PBEsol+DMFT at 600 K with a fixed double counting, paramagnetic run on Co₃PdCu₄Be₂ (No. 123), double counting: fixed, bands: pbesol, kelvin: 600 finished: paramagnet's gap by DMFT = 0.0 eV, mass enhancement by DMFT = 1.90, electronic heat capacity coefficient γ by DMFT, per formula unit = 43.2 mJ/(mol K²), paramagnet's largest lasting local moment along one axis by DMFT = 0.70 μB, largest instantaneous local moment along one axis by DMFT = 1.52 μB
r²SCAN run on Fe6GaSi (R-3m) finished: net magnetic moment = 1.80 μB per atom
r²SCAN run on SrLa₂CuAg₅ (No. 38) finished: mean distance from Ag to its 3 nearest neighbours = 2.732 Å
r²SCAN run on Ba₃Pt₂O₉ (No. 167) finished: plasma frequency = 0.89 eV, rms Fermi velocity = 1.32 ×10⁵ m/s, resistivity times mean free path = 89.6 ×10⁻¹⁶ Ω m², lowest plasma frequency = 0.43 eV, highest plasma frequency = 1.41 eV, resistivity times mean free path along best axis = 37.7 ×10⁻¹⁶ Ω m²
r2SCAN+U run on Sr₈Co₈O₂₃ (No. 42) finished: mean Bader charge (Sr) = 1.63 e, mean Bader charge (Co) = 1.73 e, mean Bader charge (O) = -1.17 e
HSEsol run on Cs₂Te (No. 62) finished: static dielectric constant = 8.6
r²SCAN run on La₂NiPd₄Ga₃ (No. 115) finished: reflectance (450 nm) = 49 %, reflectance (550 nm) = 56 %, reflectance (633 nm) = 64 %, reflectance (650 nm) = 65 %
r²SCAN run on GaRuF₆ (No. 148), at T = 300 K finished: frequency below which heat is carried (50%) = 72 cm-1, frequency below which heat is carried (90%) = 176 cm-1
HSE run on ScAlN₂ (No. 123), +1.2% biaxial strain parallel to (001) finished: strain normal to the (001) plane = -0.798 %
r²SCAN run on RuSi4P4 (P1) finished: shear modulus = 96.1 GPa, Young's modulus = 231 GPa, Poisson ratio = 0.20, density = 3.70 g/cm³, hydrostatic bulk modulus = 128 GPa, universal anisotropy index = 0.51
r2SCAN+rVV10 with HSE06 band edges run on Im-3m Li(111) on R3m MoS2(0001) (remark: this method failed a lab check: a barrier's change between two metals on one substrate) finished: electron barrier = 0.465 eV, hole barrier = 0.946 eV
HSE run on rutile SnO₂ (No. 136), Sn vacancy next to a Sb-for-Sn substitution (remark: Sb_Sn–v_Sn(+1) can rearrange into a lower defect; the host may rearrange around Sb_Sn–v_Sn(+1); Sb_Sn–v_Sn can rearrange into a lower defect; v_Sn(0) can rearrange into a lower defect; the host may rearrange around v_Sn(0); v_Sn can rearrange into a lower defect) finished: binding energy (positive if they attract) (Sb_Sn(+1) + v_Sn(0) → Sb_Sn–v_Sn(+1)) = 0.61 eV